DFT results

formula, space group, functional, result
Y6FeTe2, "P-62m, No. 189", r2SCAN+rVV10, electron occupation of the 5p subshell per tellurium atom 4.4; occupied Te 5p band centre relative to EF -4.45 eV
ScZrF6, "Fm-3m, No. 225", r2SCAN, electron occupation of the 3d subshell per scandium atom 1.1; occupied Sc 3d band centre relative to EF -7.15 eV; electron occupation of the 4d subshell per zirconium atom 1.8; occupied Zr 4d band centre relative to EF -6.47 eV; electron occupation of the 2p subshell per fluorine atom 5.6; occupied F 2p band centre relative to EF -8.69 eV
Sr2Mg4InGe3, P-4m2, r2SCAN, electron occupation of the 4p subshell per germanium atom 4.2; occupied Ge 4p band centre relative to EF -1.98 eV
Sr3Pd4Ga2, "C2/m, No. 12", r2SCAN, electron occupation of the 4d subshell per palladium atom 9.5; occupied Pd 4d band centre relative to EF -3.08 eV; electron occupation of the 4s subshell per gallium atom 1.4; occupied Ga 4s band centre relative to EF -6.42 eV; electron occupation of the 4p subshell per gallium atom 2.5; occupied Ga 4p band centre relative to EF -2.50 eV
CsSbPoO6, "Imma, No. 74", r2SCAN, electron occupation of the 6p subshell per polonium atom 1.3; occupied Po 6p band center relative to the valence band maximum -4.91 eV; electron occupation of the 2p subshell per oxygen atom 5.0; occupied O 2p band center relative to the valence band maximum -2.05 eV
CoSnBr6, "C2/c, No. 15", r2SCAN+U+rVV10, electron occupation of the 3d subshell per cobalt atom 7.3; occupied Co 3d band center relative to the valence band maximum -3.24 eV; electron occupation of the 5s subshell per tin atom 1.2; occupied Sn 5s band center relative to the valence band maximum -7.54 eV; electron occupation of the 5p subshell per tin atom 1.9; electron occupation of the 4p subshell per bromine atom 5.4
BiCdSe2Br, "Pnma, No. 62", r2SCAN+rVV10, electron occupation of the 6s subshell per bismuth atom 1.9; occupied Bi 6s band center relative to the valence band maximum -10.04 eV; electron occupation of the 6p subshell per bismuth atom 2.3; electron occupation of the 4d subshell per cadmium atom 10; occupied Cd 4d band center relative to the valence band maximum -7.86 eV; electron occupation of the 4p subshell per selenium atom 4.7
Pd4Au3Bi2, "C2/m, No. 12", r2SCAN, electron occupation of the 6p subshell per bismuth atom 3.1; occupied Bi 6p band centre relative to EF -4.17 eV
C7H4N2O2S2, "P2_1/c, No. 14", r2SCAN+rVV10, electron occupation of the 2p subshell per carbon atom 2.6; occupied C 2p band center relative to the valence band maximum -5.19 eV; electron occupation of the 1s subshell per hydrogen atom 0.6; occupied H 1s band center relative to the valence band maximum -6.54 eV; electron occupation of the 2p subshell per oxygen atom 4.4; occupied O 2p band center relative to the valence band maximum -3.53 eV
CaIr2Si, "I4_1/amd, No. 141", r2SCAN, electron occupation of the 5d subshell per iridium atom 8.2; occupied Ir 5d band centre relative to EF -3.14 eV; electron occupation of the 3p subshell per silicon atom 2.9; occupied Si 3p band centre relative to EF -4.28 eV
Ca2Au3Al4Sn, P-4m2, r2SCAN, electron occupation of the 5p subshell per tin atom 3.0; occupied Sn 5p band centre relative to EF -3.76 eV
Ba8AgZn2, "C2/m, No. 12", r2SCAN, electron occupation of the 5p subshell per barium atom 6.0; occupied Ba 5p band centre relative to EF -14.51 eV; electron occupation of the 4d subshell per silver atom 9.9; occupied Ag 4d band centre relative to EF -4.73 eV; electron occupation of the 3d subshell per zinc atom 10; occupied Zn 3d band centre relative to EF -7.02 eV
CoTi2Se4, C2/m, r2SCAN, electron occupation of the 3d subshell per cobalt atom 7.7; occupied Co 3d band centre relative to EF -2.11 eV; electron occupation of the 3d subshell per titanium atom 2.8; occupied Ti 3d band centre relative to EF -2.97 eV; electron occupation of the 4p subshell per selenium atom 4.6; occupied Se 4p band centre relative to EF -4.01 eV
KGdTe2O8, Cmcm, r2SCAN, electron occupation of the 3p subshell per potassium atom 6.0; occupied K 3p band center relative to the valence band maximum -10.93 eV; electron occupation of the 5d subshell per gadolinium atom 1.1; occupied Gd 5d band center relative to the valence band maximum -3.06 eV; electron occupation of the 4f subshell per gadolinium atom 7.1; occupied Gd 4f band center relative to the valence band maximum -2.50 eV
WNiB, Pnma, r2SCAN, electron occupation of the 5d subshell per tungsten atom 4.9; occupied W 5d band centre relative to EF -3.89 eV; electron occupation of the 3d subshell per nickel atom 8.7; occupied Ni 3d band centre relative to EF -3.06 eV; electron occupation of the 2p subshell per boron atom 2.8; occupied B 2p band centre relative to EF -4.85 eV
Cs2Au2Hg, "C2/c, No. 15", r2SCAN, electron occupation of the 5p subshell per cesium atom 6.0; occupied Cs 5p band center relative to the valence band maximum -10.00 eV; electron occupation of the 5d subshell per gold atom 9.9; occupied Au 5d band center relative to the valence band maximum -3.67 eV; electron occupation of the 5d subshell per mercury atom 10; occupied Hg 5d band center relative to the valence band maximum -7.16 eV
CsCmO2, "P6_3/mmc, No. 194", r2SCAN, electron occupation of the 5p subshell per cesium atom 5.9; occupied Cs 5p band center relative to the valence band maximum -9.00 eV; Cm 6d orbital occupancy per atom 1.2; occupied Cm 6d band center relative to the VBM -2.81 eV; Cm 5f orbital occupancy per atom 7.1; occupied Cm 5f band center relative to the VBM -1.23 eV
Sr2MnPd4Ge3, "P-4m2, No. 115", r2SCAN, electron occupation of the 3d subshell per manganese atom 5.5; occupied Mn 3d band centre relative to EF -3.50 eV; electron occupation of the 4d subshell per palladium atom 9.4; occupied Pd 4d band centre relative to EF -3.52 eV; electron occupation of the 4s subshell per germanium atom 1.6; occupied Ge 4s band centre relative to EF -8.77 eV
Au6Zn3Ga, P21/m, r2SCAN, electron occupation of the 4p subshell per gallium atom 2.6; occupied Ga 4p band centre relative to EF -4.16 eV
YAu4In3, "R-3m, No. 166", r2SCAN, electron occupation of the 5p subshell per indium atom 2.2; occupied In 5p band centre relative to EF -3.81 eV
Fe4Co5, I4/mmm, r2SCAN, electron occupation of the 3d subshell per iron atom 6.7; occupied Fe 3d band centre relative to EF -3.19 eV; electron occupation of the 3d subshell per cobalt atom 7.7; occupied Co 3d band centre relative to EF -3.05 eV
PdPtCu2, R3m, r2SCAN, electron occupation of the 4d subshell per palladium atom 9.4; occupied Pd 4d band centre relative to EF -2.79 eV; electron occupation of the 5d subshell per platinum atom 9.1; occupied Pt 5d band centre relative to EF -3.49 eV; electron occupation of the 3d subshell per copper atom 9.8; occupied Cu 3d band centre relative to EF -2.26 eV
Na2Cu2ZrS4, "C2/m, No. 12", r2SCAN, electron occupation of the 3d subshell per copper atom 9.7; occupied Cu 3d band center relative to the valence band maximum -2.54 eV; electron occupation of the 4d subshell per zirconium atom 2.7; electron occupation of the 3p subshell per sulfur atom 4.9; occupied S 3p band center relative to the valence band maximum -3.84 eV
SrLaCuGaO5, "Cc, No. 9", r2SCAN+U, electron occupation of the 4s subshell per gallium atom 0.5; occupied Ga 4s band center relative to the valence band maximum -6.16 eV; electron occupation of the 4p subshell per gallium atom 0.8; occupied Ga 4p band center relative to the valence band maximum -3.85 eV; electron occupation of the 2p subshell per oxygen atom 5.0; occupied O 2p band center relative to the valence band maximum -2.74 eV